[DFT (r2SCAN)] Y8CP3S3 (R-3m, No. 166): field gradient Vzz (C) = -0.16 ×10²¹ V/m², field gradient's asymmetry (C) = 0.00, field gradient Vzz (P) = -0.77 ×10²¹ V/m², field gradient's asymmetry (P) = 0.53, field gradient Vzz (S) = -0.84 ×10²¹ V/m², field gradient's asymmetry (S) = 0.47
[DFT (r2SCAN)] Cu2InSn (Pmm2): unscreened plasma energy of free electrons = 6.12 eV, least unscreened plasma energy over polarisations = 5.81 eV, lowest plasmon = 12.44 eV, plasmonic quality −ε1/ε2 at 633 nm = 0.94, sunlight absorbed by an opaque piece = 22 %, daylight through a 10 nm film = 19 %
[PET-OMAD-S (machine-learned potential)] Pb4Sn2SeSTe4 (C2, No. 5): volume = 30 Å³/atom
[DFT (PBEsol)] TiV2Sb (P4_2/mmc, No. 131), neutral vanadium antisite on the Ti site, simulation box of 32 atoms: density of states within about 0.4 eV of the Fermi level = 1.159 states/eV per atom
[r2SCAN + spin-orbit coupling] BaIn(BF4)F2 (P1, No. 1), electrons: Seebeck coefficient at 300 K (doping 1e+18 per cm³) = -477 μV/K, Seebeck coefficient at 300 K (doping 1e+19 per cm³) = -282 μV/K, Seebeck coefficient at 300 K (doping 1e+20 per cm³) = -112 μV/K, Seebeck coefficient at 300 K (doping 1e+21 per cm³) = -40 μV/K
[DFT (r2SCAN)] MgZr2C (R3m, No. 160): electrons per atom (filled shells, Zr 4d) = 3.0, band centre from the Fermi level (filled shells, Zr 4d) = -2.15 eV, electrons per atom (filled shells, C 2p) = 3.3, band centre from the Fermi level (filled shells, C 2p) = -3.29 eV
[r2SCAN+U] Rb3Mn2PaO8 (C2, No. 5): effective density of valence states at 300 K = 1.4e+20 per cm³, distance to the next valence band of its spin = 0.23 eV, distance to the valence top of the other spin = 1.65 eV
[r2SCAN + spin-orbit coupling] YIn3S6 (P2_1/m, No. 11): undoped conductivity over relaxation time (900 K) = 0.00040 ×10¹⁸ per Ω m s
[hybrid DFT (HSE06)] rutile HfO2, substitutional Ta impurity at the Hf site: transition level above valence band (+1/0) = 4.37 eV, transition level below conduction band (+1/0) = 1.26 eV, transition level above valence band (0/-1) = 5.14 eV, transition level below conduction band (0/-1) = 0.49 eV, transition level above valence band (-1/-2) = 5.24 eV, transition level below conduction band (-1/-2) = 0.40 eV
[DFT (r2SCAN)] ErCo2Ge2 (I4/mmm, No. 139): mean Bader basin volume (Er) = 15.4 Å³, mean Bader basin volume (Co) = 13.5 Å³, mean Bader basin volume (Ge) = 17.5 Å³
[DFT (r2SCAN)] Cu2InGaSe4 (I-4, No. 82), T = 300 K: lattice thermal conductivity = 6.4 W/(m K), isotopically pure lattice thermal conductivity = 6.4 W/(m K), lattice thermal conductivity in 100 nm grains = 2.5 W/(m K), lattice thermal diffusivity = 3.8 mm²/s, isochoric heat capacity = 1.70 MJ/(m³ K), heat capacity weighted anharmonic linewidth percent of frequency = 2.4
[DFT (r2SCAN)] WPt2Ag (P4/mmm, No. 123): mean Bader charge (W) = 1.10 e, mean Bader charge (Pt) = -0.62 e, mean Bader charge (Ag) = 0.14 e